We ran DFT (PBEsol) on In5Al2N3Sb4 [R3m, rhombohedral] and found that its volume is 24 A^3/atom.